First-principles data

crystal & symmetry & functional & total oscillator strength of the first bright exciton [per nm³] & height of the lowest singlet exciton above the lowest triplet [meV] & best-polarised oscillator strength of the first bright exciton [per nm³] & binding energy of the lowest singlet exciton by the Bethe-Salpeter equation [eV] & height of the first bright exciton above the lowest singlet [meV] & separation of the lowest singlet from the first that isn't dark [meV] \\
\hline
CaAl4O7 & C2/c & the Bethe-Salpeter equation (on r2SCAN's bands) & 0.34 & 52.2 & 1.0 & 0.695 & 0.000 & 0.000 \\